At the r2SCAN level, LiAlSi7As2 in C2/m shows a magnetic moment of 0.00 μB per formula unit.
At the r²SCAN+rVV10 level, CaYbN in P3m1 (remark: the magnetic order is undecided) shows a total magnetic moment per formula unit of 0.00 μB.
According to r²SCAN+U+rVV10, PdSc4O8 in Cmmm has a total magnetic moment of 0.00 μB per formula unit.
At the r²SCAN+D3(BJ)+SOC level, VO2 in P63/mmc shows a total magnetic moment of 0.84 μB/formula unit.
At the r2SCAN level, Li2Pd5F12 in Immm shows a magnetic moment of 0.00 μB/formula unit.
At the r²SCAN+U+rVV10 level, alpha-Cu(NO3)2 shows a magnetic moment per formula unit of 0.00 μB.
At the r²SCAN+rVV10 level, K2Cd3Te4 in Pnma shows a total magnetic moment of 0.00 μB/formula unit.
At the r2SCAN level, SrMnO3 in C2221 shows a magnetic moment of 0.00 μB/formula unit.
At the r2SCAN level, MnCoAs2 in Pmc21 shows a total spin moment per formula unit of 0.00 μB.
According to r²SCAN+rVV10, SnIrTeSe6 in P-3m1 has a total magnetic moment per formula unit of 0.00 μB.
At the r2SCAN level, Sc4Zr3O12 in R3 shows a total moment μ_tot of 0.00 μB per formula unit.
At the r2SCAN level, CaEuO2 in R-3m (remark: the magnetic order is undecided) shows a magnetic moment per formula unit of 7.0 μB.
At the HSE06+D3 level, B3 BeTe shows a magnetic moment per formula unit of 0.00 μB.
According to r²SCAN+rVV10, Sc4SnSe3 in P4/nmm has a magnetic moment of 0.00 μB per formula unit.
According to r2SCAN, MgSb2Te4 in R-3m has a total spin moment per formula unit of 0.00 μB.
At the r²SCAN+rVV10 level, Ga7BN8 in Cm shows a magnetic moment of 0.00 μB/formula unit.
At the r²SCAN+rVV10 level, Ba2Mg2RuO2 in I4/mmm shows a magnetic moment of 0.00 μB per formula unit.
According to r2SCAN, KNaAu4 in F-43m has a magnetic moment of 0.00 μB per formula unit.
At the r2SCAN level, ZrTiAl4 in F-43m shows a total magnetic moment of 0.00 μB per formula unit.
According to PBE, YMgAl in Imma has a total magnetic moment per formula unit of 0.00 μB.
At the r2SCAN level, Eu3Pd2 in R-3 shows a magnetic moment of 21.66 μB per formula unit.
At the r²SCAN+rVV10 level, Cs2RbAg3Sb2 in R-3m shows a total magnetic moment of 0.00 μB/formula unit.
According to r2SCAN, Sc2CrMn2Fe in C2/m (remark: doubtful; another spin order may be lower) has a total magnetic moment per formula unit of 3.42 μB.
At the r2SCAN level, MgZrNi4 in F-43m shows a net moment per formula unit of 0.00 μB.
At the r²SCANh level, PbCu16Si7Se16S8 in Pm shows a net moment per formula unit of 0.00 μB.
According to r2SCAN, Sr4Hg3Tl in I4/mmm has a total magnetic moment of 0.00 μB per formula unit.
According to r²SCAN+rVV10, Hf4Nb4TlGe8Sb4Te4 in Cmmm has a total spin moment of 0.00 μB per formula unit.
According to PBE, NiFe in R-3m has a total spin moment per formula unit of 3.28 μB.
According to r²SCAN+rVV10, PtHf6Mo11O48 in Cm has a total spin moment per formula unit of 0.00 μB.
According to PBEsol, LaEr2In in P4/mmm (remark: another spin order may be lower) has a magnetic moment per formula unit of 4.95 μB.
At the r2SCAN level, LiCaBi in Pnma shows a magnetic moment of 0.00 μB/formula unit.
At the r²SCAN+U level, La2Mo2O9 in P-1 shows a total spin moment of 0.00 μB per formula unit.